First-principles data

CHGNet 0.3.0 (machine-learned potential) run on GaN3Sc2 [Immm, orthorhombic], (001) biaxial strain, ε = +2.4% finished: elastic strain energy = 10.73 meV atom⁻¹, direction-averaged in-plane stress σ_ip (positive for tension) = 6.721 GPa
r2SCAN+rVV10 run on Br6MoNa2 [R-3, rhombohedral] finished: cell volume per atom = 28 Å^3/atom
DFT (r2SCAN) run on Na2Rh2NpS6 [C2/m] finished: electron DOS effective mass = 2.2 m₀, CB effective density of states at room temperature = 8e+19 cm⁻³, spacing of the two lowest conduction bands in the spin channel of the CBM = 0.27 eV, valence-band hole effective mass = 12 m₀, valence band DOS mass = 7.6 m₀, effective density of states in the valence band at room temperature = 5.3e+20 cm⁻³
hybrid DFT (HSE06) run on Ag3RbTe2 (110) [C2/m, monoclinic], d_slab = 8.7 Å finished: calculated E_g = 1.5 eV
r2SCAN+U and HSE06 run on FeLaNaO6W [P2_1, monoclinic] finished: wavenumber of the most intense infrared band = 341 cm⁻¹, I_IR of the strongest band = 1197 km/mol, total infrared intensity = 9981 km/mol, frequency of the highest polar LO mode = 892 cm⁻¹
HSE06+D3(BJ) run on ordered Zr0.5Ti0.5SeTe [P3m1, trigonal] finished: frequency of the lowest Γ-point optical mode (negative values denote imaginary frequencies) = 36.12 cm⁻¹
r2SCAN+rVV10 with HSE06 band edges run on ordered In0.75Al0.25Sb [P-43m, cubic], Sb-on-Al antisite, at the chemical potential limit most favorable to the defect finished: defect formation energy E^f for a mid-gap Fermi level = 1.27 eV
DFT (r2SCAN) run on ordered YSe0.5S0.5 [R3m, rhombohedral] finished: C_abs/V of a small sphere in water (400–700 nm) = 34 μm²/μm³, C_abs/V of a small sphere in water (700–1350 nm) = 5.8 μm²/μm³
hybrid DFT (HSE06) run on amorphous Zr–O (33.3 at.% Zr and 66.7 at.% O), Sr atom occupying a Zr site, mean across sites (remark: this method failed its lab check; a learned potential made the glass) finished: acceptor ionization energy (0/−) = 2.09 eV, charge-state transition level (0/−) under the CBM = 3.12 eV, charge-state transition level (0/2−) referenced to the VBM = 1.69 eV, charge-state transition level (0/2−) under the CBM = 3.51 eV
DFT (r2SCAN) run on BiSb2Sc6Se3 [C2/m, monoclinic] finished: stiffness coefficient c44 = 70.1 GPa, stiffness coefficient c55 = 38.2 GPa, stiffness coefficient c66 = 37.7 GPa, stiffness coefficient c15 = 13.9 GPa, stiffness coefficient c25 = -10.9 GPa, stiffness coefficient c35 = -8.7 GPa
DFT (r2SCAN) run on interstitial fluorine segregated at the Er3Si5(0001)/Si(111) interface, 2D concentration of 1.3×10¹⁴ atoms per cm² (remark: an idealized interface; this method failed its lab check) finished: electron Schottky barrier height = 0.08 eV, hole barrier height = 0.70 eV
hybrid DFT (HSE06) run on Cu3Fr3Sb2 [R-3m, rhombohedral] finished: calculated smallest direct band-gap energy E_g,dir = 1.82 eV, calculated band gap with SOC = 1.81 eV, calculated lowest direct energy gap with spin–orbit effects = 1.81 eV